Calculated properties

Nb6InSn (Pm-3) by DFT-r2SCAN -> 400–700 nm absorption cross section per volume of a sphere in water in the small-particle limit 11 μm²/μm³, 700–1350 nm absorption cross section per volume of a sphere in water in the small-particle limit 4.4 μm²/μm³
Ca2TiTaO6 (C2/m) by r2SCAN+U -> occupation n_3d per Ti atom 2.1, centroid of the occupied Ti 3d PDOS (E_VBM = 0) -3.71 eV, occupation n_5d per Ta atom 2.4, centroid of the occupied Ta 5d PDOS (E_VBM = 0) -6.52 eV, occupation n_2p per O atom 5.1, centroid of the occupied O 2p PDOS (E_VBM = 0) -5.02 eV
Sr3TeO6 (P21/c), at a temperature of 300 K by DFT-r2SCAN -> lattice thermal conductivity along the a axis 1.9 W m⁻¹ K⁻¹, b-axis lattice thermal conductivity 2.0 W m⁻¹ K⁻¹, lattice thermal conductivity κl in the c direction 2.1 W m⁻¹ K⁻¹
Gd3Si5/Si(110) Schottky contact, with Ge segregation by r2SCAN with HSE06 band edges (remark: this method failed its lab check; 4f levels left out) -> n-type Schottky barrier 0.42 eV, p-type Schottky barrier 0.70 eV
CoThCl6 (C2/c) by r2SCAN+U+rVV10 -> formation energy from the elements -1.95 eV atom⁻¹
YTiSi2O7 (C2) by r2SCAN+U and HSE06 -> ion-clamped dielectric constant 3.21, ionic dielectric constant 6.52, n 1.79, linear birefringence 0.053, normal-incidence reflectance below the band gap 0.080, electronic polarizability volume 13.2 Å³ per formula unit
Ca3Cu4Zn4 (Immm) by DFT-r2SCAN -> crystal density 5.23 g/cm^3, E_compound − E_competing phases 69 meV per atom, cohesion energy 2.68 eV atom⁻¹, Fermi-level density of states 0.38 per eV per atom
CrF3 (R-3c) by r2SCAN+U -> bulk modulus B 44 GPa [expt.: bulk modulus 29.2 GPa]
YO (Fddd) by DFT-r2SCAN -> formation energy from the elements -3.15 eV atom⁻¹
LaZr2Zn (P4mm) by DFT-r2SCAN -> interband part of Im ε(ω) at a photon energy of 3 eV 12, interband part of Im ε(ω) at a photon energy of 5 eV 6.1
HgSbAs (R3m) by r2SCAN+rVV10 -> reflectance trough wavelength 400 nm, reflectance R(λ_dip) 51 %
ScGeSbO6 (P42nm), Ge vacancy by r2SCAN with HSE06 band edges -> charge-state transition level (0/3−) referenced to the VBM 1.60 eV, charge-state transition level (0/3−) under the CBM 2.19 eV, charge-state transition level (3−/4−) referenced to the VBM 1.98 eV, charge-state transition level (3−/4−) under the CBM 1.81 eV
Hg2Cd3SeS4 (I-4m2) by DFT-HSE06 -> calculated band gap 1.04 eV
Ta5Mn (P4/mmm) by DFT-r2SCAN -> Ta 5d contribution to N(EF) in states per eV per Ta atom 0.71, Mn 3d contribution to N(EF) in states per eV per Mn atom 0.49
LiNbO3-type ZnSnO3 (R3c), Li replacing Zn, optimal growth conditions for forming the defect by r2SCAN with HSE06 band edges -> ΔEf(q = +1) with the Fermi energy at the VBM 1.26 eV, ΔEf(q = 0) with the Fermi energy at the VBM 1.92 eV, ΔEf(q = -1) with the Fermi energy at the VBM 2.71 eV
C6H12N5NaO5 (P-1) by r2SCAN+rVV10 -> energy above the ground-state hull 233 meV per atom, cohesion energy 4.40 eV atom⁻¹, crystal density 1.61 g/cm^3